At the HSE06 hybrid DFT level, the (110) surface of As2SeS2 (P21/c) (ending in half a plane of S over As, half a plane of S, As, S, As, half a plane of S and Se, from the bulk band edges) shows a surface electron affinity of 4.24 eV.